DFT results

Formula; Space group; System; Functional; Remark; Result
Hf2CoNi; Fm-3m; -; r²SCAN; -; "colour CIELAB (L*) 74; colour CIELAB (a*) 0.00; colour CIELAB (b*) 5; colour CIELAB (C*) 5"
film of Te (10-10) on Nd2O2Se (0001); -; -; r²SCAN+rVV10; -; "work of separation 0.392 J/m²; shortest distance across 2.72 Å; interface dipole 0.125 eV"
Ba2HfNbTe6; P2_1; -; r²SCAN; -; "density 6.16 g/cm³; energy above competing phases 53 meV/atom; cohesive energy 4.31 eV/atom"
La11Y5O24(110) surface; C2; LaO2 termination above La3O4, from the bulk band edges; r²SCAN; -; surface ionization energy 4.15 eV
Ti5Sn2N3; R-3m; hydrogen dissolved at low concentration; r²SCAN; -; "heat of solution of H on N's site -0.69 eV; heat of solution of H on N's site at saturation -0.11 eV; change of volume by one atom of H on N's site 0.3 Å³"
La3CuSiSe7; P6_3; free carriers (electrons); r²SCAN + SOC; -; "highest power factor over relaxation time (300 K) 6.1 ×10¹⁰ W/(m K² s); highest power factor over relaxation time (600 K) 11 ×10¹⁰ W/(m K² s); highest power factor over relaxation time (900 K) 14 ×10¹⁰ W/(m K² s)"
ErCo2B2; I4/mmm; -; r²SCAN; -; "plasma energy 4.6 eV; root mean square Fermi speed 0.55 ×10⁶ m/s; states of both spins at Fermi level 0.30 per eV per atom; electron phonon coupling lambda 0.25; transport electron phonon coupling 0.26; phonon energy below which half of the transport coupling lies 27 meV"
Ag2InAlO4; P-3m1; hole trapped by its own lattice distortion; r²SCAN; no self-trapped carrier was found; trapping energy 0.00 eV